DFT results

According to r2SCAN+rVV10, Ac4Ir2S (space group R-3m, #166) has a −ε′/ε″ (633 nm) of 0.17, an opaque-surface solar absorptance α_sol of 51 %, a T_vis of a 10 nm film of 47 %, a hyperbolic bandwidth of 0.00 eV and an average interband dielectric loss factor ε″ over the 800–2500 nm band of 35.

According to r2SCAN+rVV10, RhBi3 (space group Im-3) has a −ε′/ε″ (633 nm) of 0.07, an opaque-surface solar absorptance α_sol of 39 %, a T_vis of a 10 nm film of 15 % and an average interband dielectric loss factor ε″ over the 800–2500 nm band of 37.

According to DFT (r2SCAN), Ca3Ni4Cu4 (space group I-43m) has a −ε′/ε″ (633 nm) of 0.40, an opaque-surface solar absorptance α_sol of 36 %, a T_vis of a 10 nm film of 30 % and an average interband dielectric loss factor ε″ over the 800–2500 nm band of 54.

According to r2SCAN+rVV10, Bi2SbTe3 (space group P-3m1, #164) has a −ε′/ε″ (633 nm) of 0.00, an opaque-surface solar absorptance α_sol of 34 %, a T_vis of a 10 nm film of 7 %, a hyperbolic bandwidth of 0.00 eV and an average interband dielectric loss factor ε″ over the 800–2500 nm band of 31.